Simulation summary

| Crystal | Space group | Theory | Remark | Result |
|---|---|---|---|---|
| Cr₂In | I4/mmm, #139 | DFT-r2SCAN | - | cell volume V (Z = 2) 85.99 Å³ |
| HgP₂ | Pna2₁, #33 | DFT-r2SCAN | - | cell volume V (12 atoms) 276.8 Å³; volume per atom 23.07 Å³ |
| Cs₂Li₃At₅ | C2/m, #12 | optB88-vdW | - | cell volume V (20 atoms) 847.5 Å³; volume per atom 42.37 Å³ |
| Hf₄Ga₃Al | Pmmm, #47 | DFT-PBEsol | - | cell volume V (8 atoms) 142.8 Å³; volume per atom 17.86 Å³ |
| Cs2AgRhF6 | Fm-3m | LDA+U | - | cell volume V 633.8 Å³; number of formula units Z 4; volume per atom 15.85 Å³ |
| RbCsTl₂BrCl₃ | Pm, #6 | PET-OMAD-S (machine-learned potential) | - | cell volume V 286.4 Å³; number of atoms in the cell 8 |
| GeSi6C7 | R3m | r²SCAN+rVV10 | - | cell volume V (hexagonal axes, Z = 3) 441.9 Å³ |
| MgZnSSe | R3m, #160 | optB86b-vdW+U | - | cell volume V (hexagonal axes) 272.3 Å³; number of atoms in the cell 12 |
| Fe₂PdAl₂B₂ | Cmmm, #65 | DFT-PBEsol | - | cell volume V 144.9 Å³; number of atoms in the cell 14 |
| Cl2O4 | P21 | r²SCAN+D4 | - | cell volume V 207.7 Å³; number of formula units Z 2 |
| Ta2Pd4AgHg2 | C2/m | DFT-PBEsol | - | cell volume V 295.7 Å³; number of formula units Z 2; volume per atom 16.43 Å³ |
| Sn2SSe | P4/mmm | PET-OMAD-S (machine-learned potential) | - | cell volume V 100.0 Å³; number of formula units Z 1 |
| tribarium tungstate | R3̄, #148 | PBEsol+U | - | cell volume V (hexagonal axes) 1085 Å³; number of formula units Z 6; volume per atom 18.08 Å³ |
| aluminium diboride | P6/mmm, #191 | DFT-HSE06 | - | cell volume V 25.35 Å³; number of atoms in the cell 3 |
| TmMnGe | Pnma, #62 | DFT-r2SCAN | - | cell volume V 230.0 Å³; number of formula units Z 4 |
| Ni₂TlS₂ | I4/mmm, #139 | MACE-MPA-0 (machine-learned potential) | - | cell volume V (Z = 2) 181.5 Å³ |
| La₅Pb₃ | P6₃/mcm, #193 | DFT-r2SCAN | - | cell volume V 567.7 Å³; number of atoms in the cell 16; volume per atom 35.48 Å³ |
| Pd3Mg7 | Im-3m | SevenNet-l3i5 (machine-learned potential) | - | cell volume V (40 atoms) 806.3 Å³ |
| PbMgSe2 | R-3m | PET-OMat-S (machine-learned potential) | - | cell volume V (hexagonal axes, 12 atoms) 304.3 Å³ |
| RaCaSbH | P4/nmm, #129 | DFT-r2SCAN | - | cell volume V 233.0 Å³; number of atoms in the cell 8 |
| Pt₂TeS₃ | P3̄m1, #164 | r²SCAN+D3(BJ) | - | cell volume V 250.4 Å³; number of formula units Z 2 |
| NiAg₅ | Cmmm, #65 | MACE-MPA-0 (machine-learned potential) | - | cell volume V (Z = 2) 202.0 Å³ |
| NaWO₃F | Cmc2₁, #36 | DFT-r2SCAN | - | cell volume V (24 atoms) 318.2 Å³ |
| Au₅Sn | R32, #155 | DFT-PBEsol | doubtful: the k-mesh, or the interpolation on it, may be too coarse | cell volume V (hexagonal axes) 325.1 Å³; number of atoms in the cell 18 |